r²SCAN gives Sc2RhPt [P4/mmm, No. 123] a distance to the convex hull of 15 meV per atom, a cohesive energy Ec of 5.98 eV per atom, a N(EF) of 0.48 per eV per atom, a γ_band of 4.56 mJ/(mol K²), a density ρ of 9.40 g cm⁻³ and a heat of formation with spin-orbit effects included of -1.167 eV per atom.
r²SCAN gives YAu2Zn [Pnma] a distance to the convex hull of 31 meV per atom, a cohesive energy Ec of 3.81 eV per atom, a N(EF) of 0.55 per eV per atom, a γ_band of 5.20 mJ/(mol K²), a density ρ of 11.51 g cm⁻³ and a heat of formation with spin-orbit effects included of -0.723 eV per atom.
r²SCAN predicts that TmAu2 [I4/mmm, No. 139] (remark: 4f levels left out) has a distance to the convex hull of 0.0 meV per atom, a N(EF) of 0.32 per eV per atom, a γ_band of 2.22 mJ/(mol K²), a density ρ of 15.58 g cm⁻³ and a heat of formation with spin-orbit effects included of -0.971 eV per atom.
r²SCAN predicts that Y4HfIr5 [P4/mmm, No. 123] has a distance to the convex hull of 3 meV per atom, a cohesive energy Ec of 6.74 eV per atom, a N(EF) of 0.36 per eV per atom, a γ_band of 8.4 mJ/(mol K²), a density ρ of 12.78 g cm⁻³ and a heat of formation with spin-orbit effects included of -0.878 eV per atom.
r²SCAN predicts that Sc4PdPt3 [P4/mmm, No. 123] has a distance to the convex hull of 7 meV per atom, a cohesive energy Ec of 5.88 eV per atom, a N(EF) of 0.56 per eV per atom, a γ_band of 10.56 mJ/(mol K²), a density ρ of 10.2 g cm⁻³ and a heat of formation with spin-orbit effects included of -1.201 eV per atom.
r²SCAN predicts that Ba2CdGa7 [P-4m2, No. 115] has a distance to the convex hull of 8 meV per atom, a cohesive energy Ec of 2.98 eV per atom, a N(EF) of 0.31 per eV per atom, a γ_band of 7.2 mJ/(mol K²) and a density ρ of 6.32 g cm⁻³.
r²SCAN predicts that Ti7In5 [C2/m, No. 12] has a distance to the convex hull of 97 meV per atom, a cohesive energy Ec of 3.88 eV per atom, a N(EF) of 0.71 per eV per atom, a γ_band of 19.9 mJ/(mol K²) and a density ρ of 6.55 g cm⁻³.
r²SCAN gives TiFe4Rh [F-43m] a distance to the convex hull of 113 meV per atom, a cohesive energy Ec of 4.96 eV per atom, a N(EF) of 0.85 per eV per atom, a γ_band of 12.00 mJ/(mol K²) and a density ρ of 7.98 g cm⁻³.